Computed values

Ca2 La1 Rh1 [Cmcm] was studied in PET-OMAD-S (machine-learned potential), where its frequency of the lowest Γ-point optical mode (negative values denote imaginary frequencies) equals 43.47 cm-1.
Within DFT-r2SCAN, ordered Rb<sub>2</sub>Te<sub>0.5</sub>Se<sub>0.5</sub> [P4/mmm] is found to have a frequency of the lowest Γ-point optical mode (negative values denote imaginary frequencies) of 48.73 cm-1, an average high-frequency dielectric constant of 3.161, a polarization-averaged long-wavelength refractive index of 1.778 and an optical anisotropy Δn (n<sub>e</sub> − n<sub>o</sub>) of 0.003.
Hf2Ti2Al3 [P6/mmm] was studied in HISS, where its frequency of the lowest Γ-point optical mode (negative values denote imaginary frequencies) equals 119.7 cm-1.
Experimentally, In1 Se1 (γ, R3m) has a thermal conductivity of 10.42 W/(m K) (in the basal plane). Within DFT-r2SCAN, In1 Se1 [Pnnm] is found to have a frequency of the lowest Γ-point optical mode (negative values denote imaginary frequencies) of 36.49 cm-1, a mean phonon thermal conductivity κ<sub>ph</sub> at a temperature of 300 K of 4.252 W/(m·K) and a directionally averaged lattice thermal conductivity at 300 K without isotope scattering of 4.302 W/(m·K).
Cs1 Nb1 S2 [P-6m2] was studied in DFT-r2SCAN, where its frequency of the lowest Γ-point optical mode (negative values denote imaginary frequencies) equals 71.66 cm-1.
Ca1 Ga1 Sr1 [P4/nmm] was studied in DFT-HSE06, where its frequency of the lowest Γ-point optical mode (negative values denote imaginary frequencies) equals 64.78 cm-1.
La1 O6 Sr2 Ta1 [R-3] was studied in DFT-HSE06, where its frequency of the lowest Γ-point optical mode (negative values denote imaginary frequencies) equals 72.57 cm-1.
Within DFT-PBEsol, Ag1 Al7 Ca2 [P-4m2] is found to have a frequency of the lowest Γ-point optical mode (negative values denote imaginary frequencies) of 70.20 cm-1, a ρ<sub>ab</sub> (phonon-limited, 300 K) of 10.34 μΩ cm, a phonon-limited resistivity along the c axis at 300 K of 87.31 μΩ cm, a λ of 0.206 and a mean free path of electrons at 300 K of 16.27 nm.
Within DFT-r2SCAN, Gd1 O4 V1 [P4/nbm] (under uniaxial strain of -1% in the [110] direction) is found to have a frequency of the lowest Γ-point optical mode (negative values denote imaginary frequencies) of 104.8 cm-1.
C5 Cr1 Si2 W2 [P3m1] (cell parameters taken from W<sub>2</sub>HfSi<sub>2</sub>C<sub>5</sub>) was studied in DFT-PBEsol, where its frequency of the lowest Γ-point optical mode (negative values denote imaginary frequencies) equals 54.74 cm-1.
Within r²SCAN+D3(BJ), orthorhombic CuGeO<sub>3</sub> [Pmma] ((001) in-plane biaxial strain of -0.5%) (remark: not the ground state) is found to have a frequency of the lowest Γ-point optical mode (negative values denote imaginary frequencies) of 56.66 cm-1.
Within DFT-r2SCAN, Cu1 Ni7 [Fm-3m] is found to have a frequency of the lowest Γ-point optical mode (negative values denote imaginary frequencies) of 143.4 cm-1.
Within GFN1-xTB (tight binding), TiO [P-62m] is found to have a frequency of the lowest Γ-point optical mode (negative values denote imaginary frequencies) of 179.6 cm-1.
Within DFT-r2SCAN, Ca4 O3 S1 [I-42m] (under 12 GPa pressure) is found to have a frequency of the lowest Γ-point optical mode (negative values denote imaginary frequencies) of 171.0 cm-1, an average high-frequency dielectric constant of 3.854, a polarization-averaged long-wavelength refractive index of 1.963 and an optical anisotropy Δn (n<sub>e</sub> − n<sub>o</sub>) of -0.064.
CoPtCu10 [C2/m] (at 6 GPa) was studied in DFT-r2SCAN, where its frequency of the lowest Γ-point optical mode (negative values denote imaginary frequencies) equals 101.3 cm-1.
Within DFT-PBEsol, Hf6Ga2C [P4/mmm] is found to have a frequency of the lowest Γ-point optical mode (negative values denote imaginary frequencies) of 77.10 cm-1.